Within PBE, Hf6Mn8Fe8Si7 (space group R3m) (remark: another spin order may be lower) is found to have a total magnetic moment of 9.34 μB per formula unit.
Fr2NpO4 (space group I4/mmm) was studied in r2SCAN+U, where its total magnetic moment per formula unit equals 0.00 μB.
PtCuZn (space group I4mm) was studied in r2SCAN, where its total magnetic moment equals 0.00 μB/formula unit.
Within PBEsol, NiCoIrAl3 (space group P4mm) (remark: another spin order may be lower) is found to have a total magnetic moment of 0.53 μB/formula unit.
CaAl2Se4 (space group Cccm) was studied in r2SCAN, where its magnetic moment equals 0.00 μB/formula unit.
Within r2SCAN, LiNb2O5 (space group P1) is found to have a net moment per formula unit of 0.00 μB.
Within HSE06, Fe2Mn (space group C2/m) is found to have a magnetic moment per formula unit of 0.00 μB.
Within r2SCAN+U, Sr2YAlCr2O7 (space group Ima2) is found to have a total magnetic moment of 0.00 μB/formula unit.
Within SCAN+rVV10, BaDyO6I (space group P312) (remark: another spin order may be lower) is found to have a total spin moment per formula unit of 5.00 μB.
Within r2SCAN, NbFeCo (space group Cmcm) is found to have a net magnetic moment of 4.4 μB per formula unit.
LaWO3 (space group R-3c) was studied in r2SCAN, where its magnetic moment equals 0.00 μB/formula unit.
Within r2SCAN, AuCd4 (space group P-3m1) is found to have a magnetic moment of 0.00 μB/formula unit.